Computed values

At the HSE06 hybrid DFT level, Ba3(CN2)2 (Immm) shows a calculated E_g of 0.00 eV.
According to HSE06 hybrid DFT, a substitutionally disordered alloy of V0.375Zr0.625O2 (P2_1/c) (remark: The cell didn't keep the structure that is given, since its atoms lie 0.33 Å (rms) from their sites, so its values are those of a distorted form) has a calculated E_g of 2.57 eV.